Within r2SCAN+rVV10, Bi₂Ge₃Te₆ (space group R-3m, rhombohedral) is found to have a monolayer thickness t (top to bottom atomic plane) of 17.88 angstrom, a layer strain upon isolation from the bulk of -0.2 %, a d_interlayer (bulk) of 20.90 angstrom and a nearest atom-pair distance across the interlayer gap of 3.93 angstrom.
Within r2SCAN+rVV10, LiBiO2 (space group P4/nmm) is found to have a monolayer thickness t (top to bottom atomic plane) of 5.82 angstrom, a layer strain upon isolation from the bulk of -0.3 %, a d_interlayer (bulk) of 9.32 angstrom and a nearest atom-pair distance across the interlayer gap of 3.48 angstrom.
Within r2SCAN+rVV10, Nd2BC (space group C2/m) is found to have a monolayer thickness t (top to bottom atomic plane) of 3.32 angstrom, a d_interlayer (bulk) of 6.60 angstrom and a nearest atom-pair distance across the interlayer gap of 4.25 angstrom.
Within r2SCAN+rVV10, PtV₂S₆ (space group C2/m, monoclinic) is found to have a monolayer thickness t (top to bottom atomic plane) of 2.99 angstrom, a d_interlayer (bulk) of 5.44 angstrom and a nearest atom-pair distance across the interlayer gap of 3.33 angstrom.
Within r2SCAN+rVV10, LaSbS₃ (space group P2₁/c, monoclinic) is found to have a monolayer thickness t (top to bottom atomic plane) of 5.57 angstrom, a d_interlayer (bulk) of 6.79 angstrom and a nearest atom-pair distance across the interlayer gap of 3.37 angstrom.
CsLiO (space group Cmce, orthorhombic) was studied in r2SCAN+rVV10, where its monolayer thickness t (top to bottom atomic plane) equals 3.63 angstrom, its d_interlayer (bulk) equals 5.54 angstrom and its nearest atom-pair distance across the interlayer gap equals 3.80 angstrom.
BiCdI (space group P21/m) was studied in r2SCAN+rVV10, where its monolayer thickness t (top to bottom atomic plane) equals 3.47 angstrom, its d_interlayer (bulk) equals 5.09 angstrom and its nearest atom-pair distance across the interlayer gap equals 3.98 angstrom.
Within r2SCAN+rVV10, CaAu₂F₁₂ (space group C2, monoclinic) is found to have a monolayer thickness t (top to bottom atomic plane) of 7.12 angstrom, a d_interlayer (bulk) of 9.43 angstrom and a nearest atom-pair distance across the interlayer gap of 2.81 angstrom.